Simulation summary

[DFT-PBEsol] AuInS2 (P-4m2): volume of the unit cell (Z = 1) = 94.35 Å³
[DFT-PBE] B4As2BiSb (#111): unit cell volume = 132.6 Å³, number of atoms in the cell = 8
[DFT (r2SCAN)] TaAsO4 (#9): conventional cell volume (Z = 4) = 320.9 Å³
[DFT-PBEsol] Mn2PCl (#156) (remark: not the ground state): unit-cell volume (4 atoms) = 64.56 Å³, volume per atom = 16.14 Å³
[DFT (r2SCAN)] RhMoO5 (Pmma): conventional cell volume = 158.5 Å³, number of formula units Z = 2
[DFT (r2SCAN)] Co3La3CaC3 (#47): volume of the conventional unit cell (Z = 1) = 202.9 Å³
[DFT (r2SCAN)] MoLi6KO6 (#166): unit-cell volume (hexagonal axes, 42 atoms) = 412.0 Å³
[AM05] LaSr (#187): unit cell volume (2 atoms) = 83.91 Å³
[EAM (force field)] B11 CuTi: cell volume V (Z = 2) = 59.38 Å³
[hybrid DFT (HSE06)] ordered BeSe0.5S0.5 (#160): unit-cell volume (hexagonal axes, 12 atoms) = 187.7 Å³
[DFT-PBE] beta-brass (CuZn) (Pm-3m): cell volume V (Z = 1) = 26.20 Å³, volume per atom = 13.10 Å³
[DFT-PBEsol] InSc2YN4 (#47): unit cell volume = 98.99 Å³, number of formula units Z = 1, volume per atom = 12.37 Å³
[GFN1-xTB (tight binding)] SiGe (#194): unit cell volume = 74.35 Å³, number of formula units Z = 2
[DFT (r2SCAN)] MgPtSn2 (P-3m1): cell volume = 196.2 Å³, number of atoms in the cell = 8, volume per atom = 24.52 Å³
[r2SCAN+rVV10] SbS2 (#12): cell volume V = 574.6 Å³, number of atoms in the cell = 24, volume per atom = 23.94 Å³
[GFN1-xTB (tight binding)] B5AlP5As (#156): unit cell volume (Z = 1) = 163.2 Å³
[r2SCAN0] Ba2SrB2O6 (#15): cell volume (Z = 4) = 670.1 Å³
[AM05] antifluorite SnMg2: cell volume V = 310.5 Å³, number of atoms in the cell = 12, volume per atom = 25.88 Å³
[r2SCAN+D4] W4SbAs2Se8 (#2): unit-cell volume (Z = 2) = 696.3 Å³
[DFT (r2SCAN)] PbMoHf2 (#123): unit cell volume = 81.27 Å³, number of formula units Z = 1
[DFT (r2SCAN)] PtRhNiV (#119): cell volume (Z = 2) = 104.8 Å³
[PBE+U] CrCuSr3O6 (#15): unit cell volume = 618.2 Å³, number of atoms in the cell = 44
[DFT (r2SCAN)] Ti2C (I41/amd): volume of the conventional unit cell (Z = 4) = 160.2 Å³
[DFT-PBEsol] MgZn3O4 (Pm): cell volume = 94.85 Å³, number of formula units Z = 1